monoclinic CuAuS4Cl2 (space group C2) / r²SCAN+D3(BJ) / formation energy: -0.31 eV/atom
hexagonal CaPd6Si4 (space group P-6m2) / r2SCAN meta-GGA / formation energy: -0.74 eV/atom
Ag2In3Sn (space group Fmm2) / r2SCAN meta-GGA / formation energy: -0.01 eV/atom
monoclinic Y2Se3 (space group C2/m) / PET-OMat-S (machine-learned potential) / formation energy: -1.91 eV/atom
rhombohedral Sc4PtZnAlGa (space group R3m) / rev-vdW-DF2 (remark: doubtful: it includes the strain energy of another functional's geometry) / formation energy: -0.69 eV/atom
orthorhombic ScPd5Au6 (space group Immm) / r2SCAN meta-GGA / formation energy: -0.35 eV/atom
monoclinic NaPr2OsO6 (space group P21/c) / r2SCAN meta-GGA / formation energy: -2.58 eV/atom
tetragonal TlHBr2 (space group I4/mcm) / DFT-LDA / formation energy: -0.78 eV/atom
rhombohedral CaPdCu2Ga4 (space group R-3m) / r2SCAN meta-GGA / formation energy: -0.35 eV/atom
CuMg3O4 (space group Pm-3m) / r2SCAN meta-GGA / formation energy: -2.39 eV/atom
orthorhombic SrZnOS (space group Pca21) / r2SCAN meta-GGA / formation energy: -2.02 eV/atom
Rh4Sn3Pb5 (space group P-43m) / DFT (PBEsol) / formation energy: -0.17 eV/atom
C40 VSi2 (space group P6422) / AM05 / formation energy: -0.65 eV/atom; vs experimental value: formation enthalpy -125.52 kJ/mol (298 K)
cubic MnFe2Si (space group Pm-3m) / PET-OMat-S (machine-learned potential) (remark: not the ground state) / formation energy: -0.28 eV/atom
Ta3Ge2 (space group P4/mbm) / r2SCAN meta-GGA / formation energy: -0.33 eV/atom
Na5Ge2 (space group R-3m) / r2SCAN meta-GGA / formation energy: -0.09 eV/atom
monoclinic CoPd5Te4 (space group C2) / r2SCAN meta-GGA / formation energy: -0.30 eV/atom
Na2Sr9Ni4O18 (space group P321) / r2SCAN meta-GGA / formation energy: -2.21 eV/atom
tetragonal AlZrTaO6 (space group P42nm) / DFT (PBEsol) / formation energy: -3.11 eV/atom
Zn2HfSnN4 (space group Pc) / DFT (PBEsol) / formation energy: -0.50 eV/atom
monoclinic Cu2MgHfO4 (space group C2/m) / r²SCAN+U / formation energy: -2.39 eV/atom
monoclinic HfZrWTiTe8 (space group C2) / DFT-LDA (remark: doubtful: it includes the strain energy of another functional's geometry) / formation energy: -0.55 eV/atom
NbSCl2 (space group C2) / rev-vdW-DF2 / formation energy: -1.23 eV/atom
GaTi3N2 (space group P63/mmc) / r2SCAN meta-GGA / formation energy: -1.52 eV/atom